Calculated properties

B2 ScAl (Pm-3m)
functional: B3LYP
volume of the conventional unit cell: 38.68 Å³
number of formula units Z: 1
volume per atom: 19.34 Å³

S2 Se1 Sn3 (P-3m1, trigonal)
functional: r2SCAN
unit-cell volume: 152.4 Å³
number of atoms in the cell: 6

Cr2 Cu1 Mg1 Pt8 (P4/mmm, tetragonal)
functional: r2SCAN
conventional cell volume: 176.0 Å³
number of formula units Z: 1
volume per atom: 14.67 Å³

Lu3 N1 Zn1 (P4/mmm, tetragonal)
functional: SevenNet-0 (machine-learned potential)
volume of the unit cell (Z = 1): 96.37 Å³

Mo1 Se8 Ta1 W2 (Pmm2, orthorhombic)
functional: GFN1-xTB (tight binding)
unit cell volume (Z = 1): 225.3 Å³
volume per atom: 18.78 Å³

Sr2Th3Pa2O13 (R-3m)
functional: r2SCAN
volume of the conventional unit cell (hexagonal axes, 60 atoms): 882.0 Å³
volume per atom: 14.70 Å³

Pb1 S2 Se3 Sn4 (Imm2, orthorhombic)
functional: PBEsol
conventional cell volume: 512.6 Å³
number of atoms in the cell: 20
volume per atom: 25.63 Å³

Ni3Cu3Sn2 (R3m)
functional: PBEsol
cell volume V (hexagonal axes): 313.6 Å³
number of atoms in the cell: 24

Cu2 Ge1 Ni3 (Cmmm, orthorhombic)
functional: r2SCAN
volume of the unit cell: 134.4 Å³
number of atoms in the cell: 12

La3NiAl5 (P-62m)
functional: SevenNet-0 (machine-learned potential)
volume of the conventional unit cell (Z = 1): 203.9 Å³
volume per atom: 22.66 Å³

Cu1 In1 Sr1 (C2/m, monoclinic)
functional: HISS
unit cell volume: 315.6 Å³
number of atoms in the cell: 12

Pb2 S2 Se1 Sn1 (P3m1, trigonal)
functional: SevenNet-0 (machine-learned potential)
volume of the unit cell: 164.1 Å³
number of formula units Z: 1

Re1 W1 Zr1 (Imma, orthorhombic)
functional: r2SCAN
cell volume: 215.3 Å³
number of atoms in the cell: 12

hexagonal diamond Si (P63/mmc)
functional: SCC-DFTB (tight binding)
unit-cell volume (4 atoms): 81.47 Å³

La2TiNbN5 (Cmc21)
functional: r2SCAN
unit cell volume: 502.2 Å³
number of atoms in the cell: 36

Al5 Co1 Ru4 (P4/mmm, tetragonal)
functional: LDA
unit cell volume (10 atoms): 125.6 Å³
volume per atom: 12.56 Å³

Ge1 Li2 S2 Se2 Sr1 (Fmm2, orthorhombic)
functional: r2SCAN
unit cell volume: 722.8 Å³
number of formula units Z: 4
volume per atom: 22.59 Å³

Zr3Ta6PbSnC7 (P3m1)
functional: r2SCAN
unit-cell volume: 254.0 Å³
number of atoms in the cell: 18

KCd2Zn2As3 (R-3m)
functional: MACE-MPA-0 (machine-learned potential)
cell volume (hexagonal axes): 612.1 Å³
number of atoms in the cell: 24
volume per atom: 25.51 Å³

niobium monosulfide (I41md, tetragonal)
functional: PBEsol
unit cell volume (8 atoms): 121.0 Å³

S1 Se1 Sn2 (P4/mmm, tetragonal)
functional: WC
cell volume V: 102.9 Å³
number of formula units Z: 1

Ce1 Gd1 Pt6 (P4/mmm, tetragonal)
functional: r2SCAN
unit-cell volume: 141.0 Å³
number of formula units Z: 1
volume per atom: 17.63 Å³

C5 Hf4 V1 (R-3m, rhombohedral)
functional: PBE
cell volume V (hexagonal axes, 30 atoms): 354.7 Å³

Al3 As4 In2 P1 (I-4m2, tetragonal)
functional: PET-MAD-S 1.6 (machine-learned potential)
cell volume: 489.1 Å³
number of formula units Z: 2

HfTiNbSn (P4mm)
functional: HSE06
cell volume V (4 atoms): 77.83 Å³

F11 Pd2 Y1 (I4/mcm, tetragonal)
functional: r2SCAN
unit-cell volume: 763.3 Å³
number of formula units Z: 4

ordered Sn0.75Ge0.25Te (Fmmm, orthorhombic)
functional: GAM
unit cell volume (32 atoms): 1114 Å³

RuCo2Ag (P3m1)
functional: r2SCAN
cell volume V (4 atoms): 52.93 Å³

β-germanium nitride
functional: PBEsol
conventional cell volume: 173.4 Å³
number of atoms in the cell: 14
volume per atom: 12.39 Å³

dinickel boride (C2/m, monoclinic)
functional: PET-OMat-S (machine-learned potential)
unit-cell volume (12 atoms): 107.2 Å³

MgSnSeTe (R3m)
functional: PET-OMat-S (machine-learned potential)
conventional cell volume (hexagonal axes, Z = 3): 328.4 Å³

NaIn2AlTe4 (I222)
functional: r²SCAN+rVV10
volume of the unit cell: 486.7 Å³
number of atoms in the cell: 16
volume per atom: 30.42 Å³